First-principles data

Within r2SCAN, Ta2Ca4O9 in P-3c1, no. 165 is found to have an electron polaron level below the CBM of 1.89 eV, a stabilization energy due to electron self-trapping of 0.71 eV and a depth of the self-trapped electron level on Ta of 1.89 eV.